formula & symmetry & system & method & result \\
\hline
MgCd$_{4}$ZnS$_{6}$ & P3m1, no. 156 & (10-10)-plane biaxial strain: -1.2% & PBEsol & harmonic mean of the directional hole effective masses 0.447 m₀; E(ε) − E(0) 2.029 meV atom⁻¹; average of the two in-plane principal stresses (tension taken as positive) -1.038 GPa \\
RbBe2BO3F2 & R32 & -3% uniaxial strain along [0001], other dimensions held & PBEsol & harmonic mean of the directional hole effective masses 2.574 m₀; E(ε) − E(0) 1.365 meV atom⁻¹; uniaxial stress σ (positive in tension) -1.058 GPa \\
KLaBiTaO6 & P4mm & - & PBEsol & harmonic mean of the directional hole effective masses 0.778 m₀ \\
NaCl-type calcium selenide & - & - & LDA & harmonic mean of the directional hole effective masses 0.360 m₀; G$_{H}$ 37.88 GPa; aggregate Young's modulus Y (VRH) 93.21 GPa; C$_{11}$ 133.6 GPa; C$_{12}$ 19.58 GPa \\